DFT results

1. D023 ZrAl3: HSE06 unit cell volume 275.8 Å³, number of formula units Z 4, volume per atom 17.24 Å³